r2SCAN gives CsPbCuF₆ (cesium lead copper fluoride) (#74) an electron effective mass m* of 5.10 m0.

PBEsol gives ordered Na₀.₅Li₂.₅H₂At (#21) an electron effective mass m* of 0.34 m0.

LDA gives AuSnInSe3 (Cmcm) an electron effective mass m* of 0.21 m0.

optB88-vdW gives a sheet of WSTe (Pm) (2 layers) an electron effective mass m* of 0.42 m0.

HISS predicts that YAuO₂ (yttrium gold oxide) (#166) has an electron effective mass m* of 0.38 m0.

r2SCAN+rVV10 predicts that BaGa₂I₈ (barium gallium iodide) (#12) has an electron effective mass m* of 0.44 m0.

r2SCAN gives PbTc(PO4)2 (C2/m) an electron effective mass m* of 6.90 m0.

PBEsol gives Fr₂LuAgBr₆ (francium lutetium silver bromide) (#225) an electron effective mass m* of 0.25 m0.